Crystal  Space group  Method  Result
Gd2Fe17C3  R-3m  r²SCAN  mean Bader atomic volume of gadolinium 16.0 Å³; mean Bader atomic volume of iron 12.5 Å³; mean Bader atomic volume of carbon 10.5 Å³
CsRbFeF6  I-4m2  r²SCAN+U  mean Bader atomic volume of cesium 33.0 Å³; mean Bader atomic volume of rubidium 27.0 Å³; mean Bader atomic volume of iron 6.2 Å³; mean Bader atomic volume of fluorine 15.9 Å³
LaGaSi  P63/mmc  r²SCAN  mean Bader atomic volume of lanthanum 23.5 Å³; mean Bader atomic volume of gallium 20.5 Å³; mean Bader atomic volume of silicon 23.4 Å³
Tl₃SrZn₂F₉  P3̄m1, trigonal  r²SCAN  mean Bader atomic volume of thallium 27.2 Å³; mean Bader atomic volume of strontium 16.2 Å³; mean Bader atomic volume of zinc 8.5 Å³; mean Bader atomic volume of fluorine 14.0 Å³
K₂Np₃O₈(SeO₃)₂  P1̄, triclinic  r²SCAN+U  mean Bader atomic volume of potassium 20.2 Å³; mean Bader atomic volume of neptunium 14.2 Å³; mean Bader atomic volume of selenium 18.2 Å³; mean Bader atomic volume of oxygen 16.2 Å³
CsHg(CO3)2  C2/c  r²SCAN  mean Bader atomic volume of cesium 35.9 Å³; mean Bader atomic volume of mercury 23.2 Å³; mean Bader atomic volume of carbon 3.3 Å³; mean Bader atomic volume of oxygen 17.5 Å³
Sc₃Zr₃IrTe₂  P6̄2m, hexagonal  r²SCAN  mean Bader atomic volume of scandium 13.4 Å³; mean Bader atomic volume of zirconium 19.3 Å³; mean Bader atomic volume of iridium 32.1 Å³; mean Bader atomic volume of tellurium 34.4 Å³
Sc₆PdBi₂  P6̄2m, hexagonal  r²SCAN  mean Bader atomic volume of scandium 14.6 Å³; mean Bader atomic volume of palladium 39.6 Å³; mean Bader atomic volume of bismuth 42.2 Å³